Simulation summary

r2SCANh run on Sr3Ga2O6 (space group R-3) finished: magnetic moment per formula unit = 0.00 μB
DFT (r2SCAN) run on Fe3Co3Ni (space group R3m) (remark: another spin order may be lower) finished: magnetic moment per formula unit = 14.54 μB
DFT (r2SCAN) run on orthorhombic LiAu₂Sn₂ (space group Pmmn, orthorhombic) finished: magnetic moment per formula unit = 0.00 μB
DFT (r2SCAN) run on tetragonal Rb₂AlF₅ (rubidium pentafluoroaluminate) (space group P4/mmm, tetragonal) finished: magnetic moment per formula unit = 0.00 μB